DFT results

1. orthorhombic PbSrCu₂Lu₂S₆ in Amm2, -0.75% [100] uniaxial strain: r2SCAN meta-GGA strain energy per atom 0.404 meV atom⁻¹, uniaxial stress (tension positive) -0.830 GPa